DFT results

- NiTe3 [P2/m]: r2SCAN+rVV10 total magnetic moment 0.00 μB per formula unit
- GaCu2Na [R-3m]: DFT-r2SCAN total magnetic moment per formula unit 0.00 μ_B
- Ca2Mn3O8 [C2/m]: DFT-PBEsol (remark: not the ground state) net magnetic moment 9.00 μB per formula unit
- NbV2IrO8 [C2/m]: SCAN (remark: another spin order may be lower) total magnetic moment per formula unit 2.00 μB
- NaAc2FeS6 [Fm-3m]: DFT-HSE06 (remark: another spin order may be lower) net moment per formula unit 3.05 μB
- Hf3MgN4 [P63/mmc]: DFT-r2SCAN total magnetic moment per formula unit 0.00 μ_B
- VTiC [Pnma]: DFT-r2SCAN total magnetic moment per formula unit 0.00 μB
- PtSiS [P21/c]: DFT-r2SCAN magnetic moment 0.00 μB per formula unit